First-principles data

We ran r²SCAN+rVV10 on Tl2HBr3 in C2/c and found that its valence-band hole effective mass at an angle of 8° to the reciprocal axis c* is 0.41 m0, its effective mass of holes in the b direction is 0.63 m0 and its m* of holes at 8° from the a-axis is 0.96 m0.
We ran r²SCAN on ordered Ta0.2Nb0.8C in Immm and found that its real dielectric function ε1(633 nm) is -3.5 and its Im(ε) at 633 nm is 9.7.
We ran r²SCAN on AgCoZnGa in F-43m and found that its density is 8.910 g/cm³, its average nearest-neighbor distance is 2.634 Å, its lattice parameter a is 6.083 Å and its avg. NN distance at the Ag site (8 neighbors) is 2.634 Å.
We ran HISS on the Ba2SrTaO6 (010) surface in C2/m (6.0 Å film) and found that its theoretical VBM–CBM gap is 0.00 eV.
We ran r²SCAN on MnAu5 in Pmmn (+2.4% biaxial strain in the (100) plane) and found that its electronic density of states near the Fermi level (within about 0.4 eV) is 0.311 states/eV per atom, its spin polarisation near the Fermi level is -14.73 % and its maximum local spin moment is 4.221 μB.
When Mg2SnSiN4 in I-42m is calculated with r²SCAN, the ordinary refractive index is 2.277 and the n (E ∥ c) is 2.105.
When C14H14ClNO2S in P-1 is calculated with r²SCAN+rVV10, the principal component of the electric field gradient at the nitrogen site is -9.66 ×10²¹ V/m², the nitrogen electric field gradient (EFG) asymmetry parameter is 0.33, the absolute value of eQV_zz/h at the nitrogen nucleus is 4.77 MHz, the highest NQR transition frequency for N is 3.97 MHz, the principal component of the electric field gradient at the sulfur site is 3.57 ×10²¹ V/m² and the sulfur electric field gradient (EFG) asymmetry parameter is 0.26.
We ran rigid-ion Morse (force field) on MgAl2O4 in Cmcm (+2.25% uniaxial strain along [100], other dimensions held) and found that its total energy per atom referenced to zero strain is 6.163 meV per atom and its stress along the uniaxial loading direction (positive for tension) is 10.01 GPa.
When YBi3V4O16 in C222 is calculated with r²SCAN (remark: signs depend on the cell's orientation), the r41 Pockels coefficient is -2.03 pm/V, the r63 Pockels coefficient is -0.36 pm/V and the r52 Pockels coefficient is -0.15 pm/V.
When Ca4P2Se in Fd-3m is calculated with r²SCAN with spin–orbit coupling, the intrinsic carrier conc. (T = 900 K) is 1.3e+16 cm^-3.
When CePu2O4 in Fd-3m is calculated with r²SCAN+U, the μ_0M_s is 1.10 T and the spin polarization at EF is 92 %.
When Cu3Ag in C2/m is calculated with r²SCAN, the Cu 3d partial density of states at the Fermi level per eV per Cu atom is 0.093 and the Ag 4d partial density of states at the Fermi level per eV per Ag atom is 0.047.
When CrCo3 in P-6m2 is calculated with OFR2, the V/N is 10.4 Å³/atom.
We ran r²SCAN on Pt6Zn2B in Fm-3m and found that its plasma energy ħω_p is 3.74 eV, its r.m.s. Fermi speed is 3.85 ×10⁵ m/s and its λ × ρ0 is 15.2 ×10⁻¹⁶ Ω m².
When YCr2B6 in Immm is calculated with GGA-PBEsol, the density is 5.31 g/cm³, the formation energy with respect to competing phases is 11 meV per atom and the DOS at the Fermi level is 0.45 per eV per atom.
We ran SCAN+rVV10 on B1 magnesium selenide (-1.5% uniaxial strain along [111]) and found that its total energy per atom referenced to zero strain is 1.754 meV per atom and its stress along the uniaxial loading direction (positive for tension) is -1.793 GPa.
We ran r²SCAN with spin–orbit coupling on mobile holes (h⁺) in tilasite (CaMg(AsO4)F) (remark: The holes are so heavy that they may hop rather than move in bands, which the calculation assumes) and found that its 300 K Seebeck coefficient when doped to 1e+18 carriers per cubic centimeter is 740 μV/K, its 300 K Seebeck coefficient when doped to 1e+19 carriers per cubic centimeter is 543 μV/K, its 300 K Seebeck coefficient when doped to 1e+20 carriers per cubic centimeter is 349 μV/K and its 300 K Seebeck coefficient when doped to 1e+21 carriers per cubic centimeter is 184 μV/K.
When NiPd3Zn4 in I4/mmm is calculated with r²SCAN, the real dielectric function ε1(633 nm) is -6.8 and the Im(ε) at 633 nm is 13.
We ran r²SCAN on Y5Ga2B8 in P4/mbm and found that its elastic constant C11 is 244 GPa, its elastic constant C12 is 105 GPa, its elastic constant C13 is 51.6 GPa, its elastic constant C33 is 192 GPa, its elastic constant C44 is 86.7 GPa and its elastic constant C66 is 96.6 GPa.
We ran r²SCAN+rVV10 on Na2CdTeS in P3m1 (at 300 K) and found that its wavenumber below which vibrational modes carry 50% of the heat current is 36 cm-1 and its wavenumber below which vibrational modes carry 90% of the heat current is 127 cm-1.
When N on S's site in Cu10Te4S13 in Cm (site 2a at 0.96 0 0.22, in the growth that favours it most) is calculated with r²SCAN with HSE06 band edges (remark: further charges may be stable), the defect formation energy at mid-gap is 3.27 eV.
We ran r²SCAN on Sc7Rh2Se2 in Imm2 and found that its ρλ along the worst axis is 69.9 ×10⁻¹⁶ Ω m².
We ran GGA-PBEsol on the Ag2CdGeS4 (100) surface in I-42m (11.2 Å film) and found that its surface IP is 6.20 eV.
We ran r²SCAN on Rb3H6TeO6Cl3 in R-3c and found that its formation enthalpy is -1.41 eV atom⁻¹.
We ran r²SCAN on CeOsP2 in R-3m and found that its mean Bader basin volume V_Bader of Ce is 18.4 Å^3, its mean Bader basin volume V_Bader of Os is 17.7 Å^3 and its mean Bader basin volume V_Bader of P is 17.0 Å^3.
We ran r²SCAN on Ba2Zn3Al5 in P-4m2 and found that its V/N is 22.8 Å³/atom.
We ran r²SCAN on La2ScAl2 in P4/mbm and found that its La 5d partial density of states at the Fermi level per eV per La atom is 1.05, its La 4f partial density of states at the Fermi level per eV per La atom is 0.099, its Sc 3d partial density of states at the Fermi level per eV per Sc atom is 0.99 and its Al 3p partial density of states at the Fermi level per eV per Al atom is 0.91.
When NiPd5Tl2H in P4/mmm (double counting: fixed, bands: r2scan, kelvin: 600) is calculated with r²SCAN+DMFT at 600 K with a fixed double counting, the magnetic-ion character at the poorer band edge in DMFT, set to 0 if gapless or if a wide band determines the gap is 0.00 %.
We ran rVV10 on Mo2Pt2Se7Te in P3m1 (on the lattice of Zr2Pt2Se7Te) (remark: doubtful: two programs disagree under rVV10) and found that its electronic density of states near the Fermi level (within about 0.4 eV) is 0.500 states/eV per atom, its spin polarisation near the Fermi level is 54.43 % and its maximum local spin moment is 1.893 μB.
When La5ScMg2 in I4/mmm is calculated with r²SCAN, the formation enthalpy is 0.02 eV atom⁻¹.
We ran r²SCAN on Y3RhGa5 in P-62m and found that its V/N is 19.6 Å³/atom.
We ran r²SCAN on Na2LiNpO4 in P2/m and found that its valence-band effective DOS at 300 K is 1.9e+21 cm^-3, its splitting between the top valence band and the next same-spin band is 0.47 eV and its E_VBM − E_VBM(opposite spin) is 1.68 eV.